Calculated properties

[DFT (r2SCAN)] titanium chromium aluminum carbide (TiCr3Al2C2) [P3m1]: mean Bader charge (Ti) = 1.36 e, mean Bader charge (Cr) = 0.62 e, mean Bader charge (Al) = 0.03 e, mean Bader charge (C) = -1.64 e
[DFT (r2SCAN)] magnesium copper silicide (MgCuSi) [P4/nmm]: mean Bader charge (Mg) = 1.61 e, mean Bader charge (Cu) = -0.42 e, mean Bader charge (Si) = -1.18 e
[DFT (r2SCAN)] Mn2Fe5SiB2 [P4/mbm]: mean Bader charge (Mn) = 0.76 e, mean Bader charge (Fe) = -0.07 e, mean Bader charge (Si) = 0.11 e, mean Bader charge (B) = -0.64 e
[DFT (r2SCAN)] hafnium nitride (Hf4N3) [C2/m]: mean Bader charge (Hf) = 1.45 e, mean Bader charge (N) = -1.93 e
[r²SCAN+U+rVV10] Fr4MnSb2Cl12 [R-3m]: mean Bader charge (Fr) = 0.89 e, mean Bader charge (Mn) = 1.46 e, mean Bader charge (Sb) = 1.68 e, mean Bader charge (Cl) = -0.70 e
[DFT (r2SCAN)] RbPrHP3O10 [P-1]: mean Bader charge (Rb) = 0.91 e, mean Bader charge (Pr) = 2.39 e, mean Bader charge (H) = 0.68 e, mean Bader charge (P) = 3.87 e, mean Bader charge (O) = -1.56 e
[DFT (r2SCAN)] manganese copper germanide (MnCu6Ge2) [C2/m]: mean Bader charge (Mn) = 0.68 e, mean Bader charge (Cu) = -0.04 e, mean Bader charge (Ge) = -0.22 e
[DFT (r2SCAN)] platinum gold phosphide (Pt4AuP) [C2/c]: mean Bader charge (Pt) = -0.14 e, mean Bader charge (Au) = 0.00 e, mean Bader charge (P) = 0.57 e
[DFT (r2SCAN)] La-Pt-Sn compound La4Pt3Sn [Pmm2]: mean Bader charge (La) = 1.47 e, mean Bader charge (Pt) = -1.57 e, mean Bader charge (Sn) = -1.15 e
[DFT (r2SCAN)] Ca-Sc-Cu compound CaScCu2 [P4/mmm]: mean Bader charge (Ca) = 1.28 e, mean Bader charge (Sc) = 1.48 e, mean Bader charge (Cu) = -1.38 e
[r²SCAN+rVV10] CeBiOS2 [P4/nmm]: mean Bader charge (Ce) = 2.13 e, mean Bader charge (Bi) = 1.26 e, mean Bader charge (O) = -1.29 e, mean Bader charge (S) = -1.05 e
[DFT (r2SCAN)] calcium zirconium nitride (Ca4ZrN4) [P-1]: mean Bader charge (Ca) = 1.43 e, mean Bader charge (Zr) = 2.10 e, mean Bader charge (N) = -1.96 e
[DFT (r2SCAN)] rubidium lanthanum oxide (RbLaO2) [R-3m]: mean Bader charge (Rb) = 0.80 e, mean Bader charge (La) = 2.05 e, mean Bader charge (O) = -1.43 e
[DFT (r2SCAN)] KAtF2 [R-3m]: mean Bader charge (K) = 0.91 e, mean Bader charge (At) = 0.60 e, mean Bader charge (F) = -0.75 e
[r²SCAN+rVV10] C28H24N8O10Zn [P-1]: mean Bader charge (Zn) = 1.37 e, mean Bader charge (C) = 0.52 e, mean Bader charge (O) = -1.26 e, mean Bader charge (N) = -1.32 e, mean Bader charge (H) = 0.31 e
[DFT (r2SCAN)] Mg-Rh-Ga compound Mg8Rh2Ga [C2/m]: mean Bader charge (Mg) = 1.44 e, mean Bader charge (Rh) = -4.36 e, mean Bader charge (Ga) = -2.80 e
[r²SCAN+rVV10] Bi2TeI [R-3m]: mean Bader charge (Bi) = 0.46 e, mean Bader charge (Te) = -0.46 e, mean Bader charge (I) = -0.47 e
[r²SCAN+rVV10] strontium tantalum phosphide (Sr3TaP4) [Pnma]: mean Bader charge (Sr) = 1.43 e, mean Bader charge (Ta) = 1.40 e, mean Bader charge (P) = -1.43 e
[DFT (r2SCAN)] vanadium manganese silicide (V17Mn3Si12) [Amm2]: mean Bader charge (V) = 0.81 e, mean Bader charge (Mn) = 0.08 e, mean Bader charge (Si) = -1.17 e
[r²SCAN+U] cesium silver plutonium iodide (Cs2AgPuI6) [C2/m]: mean Bader charge (Cs) = 0.87 e, mean Bader charge (Ag) = 0.37 e, mean Bader charge (Pu) = 1.76 e, mean Bader charge (I) = -0.64 e
[DFT (r2SCAN)] lanthanum iron silver carbide (La2FeAgC) [P4/mmm]: mean Bader charge (La) = 1.45 e, mean Bader charge (Fe) = 0.00 e, mean Bader charge (Ag) = -1.17 e, mean Bader charge (C) = -1.72 e
[r²SCAN+rVV10] KHgIBr2 [P21/m]: mean Bader charge (K) = 0.85 e, mean Bader charge (Hg) = 0.63 e, mean Bader charge (I) = -0.39 e, mean Bader charge (Br) = -0.55 e
[r²SCAN+rVV10] C12H28O4P2Se4 [P-1]: mean Bader charge (C) = 0.13 e, mean Bader charge (H) = 0.03 e, mean Bader charge (P) = 2.14 e, mean Bader charge (O) = -1.35 e, mean Bader charge (Se) = -0.31 e
[r²SCAN+rVV10] ScInSnF6 [P3m1]: mean Bader charge (Sc) = 2.23 e, mean Bader charge (In) = 0.95 e, mean Bader charge (Sn) = 1.60 e, mean Bader charge (F) = -0.80 e